Calculations on HfSi4TaTi2 (Pmm2) with DFT (PBE) yield a unit-cell volume of 126.9 Å³, a number of formula units Z of 1 and a volume per atom of 15.86 Å³.

With DFT (r2SCAN), we obtain for wurtzite zinc(II) selenide (P63mc) a unit-cell volume (Z = 2) of 90.98 Å³.

With DFT (PBE), we obtain for BeP2SY2 (P-6m2) a unit-cell volume of 150.9 Å³ and a number of formula units Z of 1.

With PET-OMAD-S (machine-learned potential), we obtain for GeHfS (P4/nmm) a unit-cell volume of 101.5 Å³ and a number of formula units Z of 2.

With SevenNet-l3i5+D3(BJ) (machine-learned potential), we obtain for Ge3O8Si (C2/m) a unit-cell volume of 218.1 Å³ and a number of formula units Z of 2.

With r2SCAN+rVV10, we obtain for MoS4Se2W2 (P-6m2) a unit-cell volume of 175.4 Å³, a number of atoms in the cell of 9 and a volume per atom of 19.49 Å³.

Calculations on InSn (P63/mmc) with DFT (r2SCAN) yield a unit-cell volume of 115.3 Å³, a number of atoms in the cell of 4 and a volume per atom of 28.83 Å³.

With DFT (r2SCAN), we obtain for NiRh2 (P63/mmc) a unit-cell volume of 78.06 Å³ and a number of formula units Z of 2.

With DFT (r2SCAN), we obtain for AuBiRb2 (Cmcm) a unit-cell volume of 636.5 Å³ and a number of formula units Z of 4.

With DFT (PBEsol), we obtain for Co2FeCu7 (Pm) a unit-cell volume (Z = 1) of 111.2 Å³.

Calculations on Li7O6Ta (R3) with DFT (PBEsol) yield a unit-cell volume (hexagonal axes) of 384.3 Å³ and a number of formula units Z of 3.

Calculations on RbKO2 (C2/c) with hybrid DFT (HSE06) yield a unit-cell volume of 332.9 Å³ and a number of atoms in the cell of 16.

Calculations on GaRhZr4 (P4/mcc) with DFT (r2SCAN) yield a unit-cell volume (12 atoms) of 241.7 Å³ and a volume per atom of 20.14 Å³.

Calculations on Pt3RhSb8 (R-3) with DFT (PBEsol) yield a unit-cell volume (hexagonal axes) of 801.0 Å³, a number of formula units Z of 3 and a volume per atom of 22.25 Å³.

With DFT (PBEsol), we obtain for Bi4Cs3RbSn4 (Cm) a unit-cell volume of 999.7 Å³ and a number of atoms in the cell of 24.

Calculations on TaSbV2O10 (P4) with DFT (PBEsol) yield a unit-cell volume (Z = 1) of 177.6 Å³.

With DFT (PBEsol), we obtain for AlCo6Fe3In2 (Immm) a unit-cell volume (24 atoms) of 293.0 Å³.

Calculations on NiRhAl2 (Fm-3m) with SCAN yield a unit-cell volume (16 atoms) of 198.0 Å³.

With DFT (r2SCAN), we obtain for AlCoMn2 (F-43m) a unit-cell volume of 198.9 Å³ and a number of formula units Z of 4.

Calculations on Gd2H4Se (R-3m) with DFT (r2SCAN) yield a unit-cell volume (hexagonal axes, Z = 3) of 273.4 Å³ and a volume per atom of 13.02 Å³.

With PET-OMat-S (machine-learned potential), we obtain for MoO5W (Amm2) a unit-cell volume of 197.2 Å³ and a number of formula units Z of 2.

With OFR2, we obtain for dithallium telluride (C2/c) a unit-cell volume of 4344 Å³ and a number of atoms in the cell of 132.

Calculations on CdTe4Zn3 (P-43m) with PET-OMat-S (machine-learned potential) yield a unit-cell volume of 249.4 Å³, a number of formula units Z of 1 and a volume per atom of 31.17 Å³.

Calculations on InNbPd6 (P4/mmm) with DFT (r2SCAN) yield a unit-cell volume (8 atoms) of 124.8 Å³ and a volume per atom of 15.60 Å³.

With hybrid DFT (HSE06), we obtain for Au6MoZn (P4/mmm) a unit-cell volume (8 atoms) of 139.1 Å³.

Calculations on YClBr2 (C2/m) with r2SCAN+D3(BJ) yield a unit-cell volume (16 atoms) of 538.4 Å³.

Calculations on Hf3K10Mo12O48Pb (R-3) with DFT (r2SCAN) yield a unit-cell volume (hexagonal axes) of 3745 Å³ and a number of formula units Z of 3.

Calculations on RbLaSe2 (R-3m) with DFT (r2SCAN) yield a unit-cell volume (hexagonal axes) of 412.1 Å³, a number of atoms in the cell of 12 and a volume per atom of 34.34 Å³.

With DFT (r2SCAN), we obtain for Lu3Mg2MnS8 (R-3m) a unit-cell volume (hexagonal axes) of 944.2 Å³ and a number of formula units Z of 3.

With vdW-DF3-opt2, we obtain for AgCl6Cs2Ir (Fm-3m) a unit-cell volume of 1038 Å³ and a number of atoms in the cell of 40.

Calculations on Cs2Ge3Se8Zn (P212121) with PBE0 yield a unit-cell volume (56 atoms) of 1865 Å³.

Calculations on Al2H2O6Si (Pnma) with PBE0 yield a unit-cell volume of 356.8 Å³, a number of atoms in the cell of 44 and a volume per atom of 8.110 Å³.